formula	symmetry	theory	unit cell volume (16 atoms) [Å³]	volume per atom [Å³]
ordered In₀.₃₇₅Ga₀.₅Al₀.₁₂₅As	Pm, no. 6	PET-OMAD-S (machine-learned potential)	396.6	24.79